First-principles data

Within r2SCAN, Ba2In15Sn2 [R-3m] is found to have a principal EFG component Vzz at the Ba site of 1.18 ×10²¹ V/m², an electric field gradient asymmetry η at the barium nucleus of 0.00, an absolute value of eQV_zz/h at the barium nucleus of 6.74 MHz, a highest-frequency Ba NQR line of 3.37 MHz, a principal EFG component Vzz at the Sn site of -3.46 ×10²¹ V/m² and an electric field gradient asymmetry η at the tin nucleus of 0.00.
Ni1 Y2 Zn7 [No. 115] was studied in r2SCAN, where its mean density of states in a window of roughly ±0.4 eV centred on EF equals 0.555 states/eV per atom.